Calculated properties

| Crystal | Space group | Functional | Result |
|---|---|---|---|
| orthorhombic NbMoCo6 | Pmm2 | DFT-r2SCAN | zz component of the Nb electric-field-gradient tensor in its principal axis system -1.50 ×10²¹ V/m²; EFG asymmetry (Nb) 0.58; absolute value of the nuclear quadrupole coupling constant of niobium 11.6 MHz; highest Nb NQR frequency 1.89 MHz; zz component of the Mo electric-field-gradient tensor in its principal axis system 1.20 ×10²¹ V/m²; EFG asymmetry (Mo) 0.75 |
| monoclinic La3PdC | C2/m | DFT-r2SCAN | V/N 26.6 A^3/atom |
| CdSb-type ZnSb | - | r2SCANh | c33 103 GPa; c44 24.2 GPa; c66 39.6 GPa |
| Ba6NiAg2 | P21/c | DFT-r2SCAN | formation enthalpy -0.10 eV atom⁻¹ |